## ErAs (erbium arsenide) (Fm-3m), free carriers (electrons)
HSE06 hybrid DFT results
S (300 K, doping 1e+18 cm⁻³): -6 μV K⁻¹
S (300 K, doping 1e+19 cm⁻³): -6 μV K⁻¹
S (300 K, doping 1e+20 cm⁻³): -7 μV K⁻¹
S (300 K, doping 1e+21 cm⁻³): -13 μV K⁻¹

## TeSe3O (P1), electrons
HSE06 + SOC results
S (300 K, doping 1e+18 cm⁻³): -629 μV K⁻¹
S (300 K, doping 1e+19 cm⁻³): -432 μV K⁻¹
S (300 K, doping 1e+20 cm⁻³): -243 μV K⁻¹
S (300 K, doping 1e+21 cm⁻³): -87 μV K⁻¹

## Ti3SrBa2O9 (Cmm2), free carriers (electrons)
r²SCAN + SOC results
S (300 K, doping 1e+18 cm⁻³): -528 μV K⁻¹
S (300 K, doping 1e+19 cm⁻³): -332 μV K⁻¹
S (300 K, doping 1e+20 cm⁻³): -155 μV K⁻¹
S (300 K, doping 1e+21 cm⁻³): -34 μV K⁻¹

## BaCsPS4 (Pnma), valence-band holes
r²SCAN + SOC results
S (300 K, doping 1e+18 cm⁻³): 623 μV K⁻¹
S (300 K, doping 1e+19 cm⁻³): 425 μV K⁻¹
S (300 K, doping 1e+20 cm⁻³): 228 μV K⁻¹
S (300 K, doping 1e+21 cm⁻³): 48 μV K⁻¹